Task: estimate the PBEsol result for Sc2SbSe (P4/mmm).
Answer: cell volume (4 atoms) 89.08 Å³

Task: estimate the rev-vdW-DF2 result for monoclinic ordered Sn0.25Ge0.75Se0.75Te0.25 (Pm).
Answer: unit cell volume 207.3 Å³ and number of atoms in the cell 8

Q: What does PET-MAD-S 1.6 (machine-learned potential) give for tetragonal Al7P2As2Sb3 (I-4m2)?
A: The cell volume is 696.1 Å³ and the number of formula units Z is 2.

Task: estimate the r2SCAN result for tetragonal NbV4Pt5 (P4/mmm).
Answer: cell volume 144.3 Å³, number of atoms in the cell 10 and volume per atom 14.43 Å³

Task: estimate the r²SCAN+U result for hexagonal PbFe12O19 (P63/mmc).
Answer: unit cell volume (Z = 2) 696.3 Å³

Task: estimate the PBEsol result for rhombohedral TaCo3 (R-3m).
Answer: unit cell volume (hexagonal axes, 36 atoms) 414.9 Å³ and volume per atom 11.52 Å³

Q: What does HSE06 give for monoclinic ordered Cd1.5Zn0.5SnO3 (C2)?
A: The cell volume (24 atoms) is 411.0 Å³ and the volume per atom is 17.13 Å³.

Q: What does r2SCAN give for orthorhombic WOBr3 (Immm)?
A: The volume of the unit cell (20 atoms) is 539.2 Å³ and the volume per atom is 26.96 Å³.

Task: estimate the r2SCAN result for Pd2PtNi5 (Cmmm).
Answer: unit cell volume 199.1 Å³ and number of formula units Z 2

Q: What does MACE-MPA-0 (machine-learned potential) give for Mo2CrTaN4 (P-3m1)?
A: The unit-cell volume is 79.22 Å³, the number of atoms in the cell is 8 and the volume per atom is 9.902 Å³.

Q: What does MACE-MPA-0 (machine-learned potential) give for monoclinic KBiO2 (C2/c)?
A: The cell volume V (16 atoms) is 327.0 Å³ and the volume per atom is 20.44 Å³.

Q: What does SevenNet-l3i5 (machine-learned potential) give for AuCuSn2 (Pnnm)?
A: The volume of the conventional unit cell is 173.1 Å³, the number of formula units Z is 2 and the volume per atom is 21.64 Å³.

Q: What does HSE06 give for tetragonal SrCrO2 (P4/mmm)?
A: The volume of the conventional unit cell (Z = 1) is 54.40 Å³.

Q: What does r²SCAN+rVV10 give for trigonal RbCdIrCl6 (P312)?
A: The unit cell volume (9 atoms) is 260.6 Å³ and the volume per atom is 28.96 Å³.

Q: What does PBE give for Cu (Fm-3m)?
A: The unit cell volume (4 atoms) is 47.64 Å³.

Q: What does SevenNet-0 (machine-learned potential) give for hexagonal HfNbN2 (P-6m2)?
A: The unit-cell volume (4 atoms) is 45.87 Å³ and the volume per atom is 11.47 Å³.

Task: estimate the PBEsol result for RuAgCu2 (P4/mmm).
Answer: unit cell volume (4 atoms) 52.98 Å³

Q: What does PET-MAD-S 1.6 (machine-learned potential) give for rhombohedral Li4AuCuSb2 (R3m)?
A: The unit-cell volume (hexagonal axes, Z = 3) is 399.5 Å³.

Q: What does r2SCAN give for tetragonal TaNbSe8 (P422)?
A: The cell volume is 229.1 Å³, the number of formula units Z is 1 and the volume per atom is 22.91 Å³.

Task: estimate the PBEsol result for C40 NbGe2.
Answer: volume of the conventional unit cell 142.6 Å³, number of atoms in the cell 9 and volume per atom 15.84 Å³

Q: What does HSE06+D3 give for MnGeO3 (Pbca) (remark: D3 may have made this false)?
A: The unit cell volume (Z = 16) is 958.4 Å³.

Task: estimate the PET-MAD-S 1.6 (machine-learned potential) result for vacancy-ordered double perovskite Cs2PtCl6 (Fm-3m).
Answer: conventional cell volume 1104 Å³ and number of formula units Z 4

Q: What does r2SCAN give for tetragonal Ta2Mn5AlB2 (P4/mbm)?
A: The unit cell volume is 232.8 Å³, the number of atoms in the cell is 20 and the volume per atom is 11.64 Å³.

Q: What does PBEsol give for rhombohedral VNbCN (R-3m)?
A: The volume of the unit cell (hexagonal axes) is 234.1 Å³, the number of atoms in the cell is 24 and the volume per atom is 9.755 Å³.